First-principles data

r²SCAN gives RuMoV$_{14}$ (P4/mmm) an E$_{hull}$ of 13 meV/atom, a cohesive energy per atom of 4.95 eV/atom, a total density of states (TDOS) at E$_{F}$ of 1.32 per eV per atom, a bare Sommerfeld coefficient of 49.9 mJ/(mol K²) and a D$_{calc}$ of 7.06 g cm⁻³.